CuGeS3 (P21/m)
functional: rev-vdW-DF2
cell volume: 206.9 Å³
number of atoms in the cell: 10

Hf2In5 (P4/mbm)
functional: GGA-PBEsol
cell volume: 316.8 Å³
number of formula units Z: 2

ZnScO (P-3)
functional: r²SCAN
cell volume (72 atoms): 1003 Å³

columbite TiO2
functional: r²SCAN
cell volume: 123.2 Å³
number of atoms in the cell: 12

PtCu2Al (Fm-3m)
functional: EAM (force field)
cell volume (Z = 4): 204.9 Å³

CsCl-type TaRu
functional: LDA
cell volume: 30.24 Å³
number of formula units Z: 1

A15 V3Sn (Pm-3n)
functional: r²SCAN
cell volume (Z = 2): 127.0 Å³

Sn3S2Se2Te2 (P3m1)
functional: rVV10
cell volume: 250.3 Å³
number of formula units Z: 1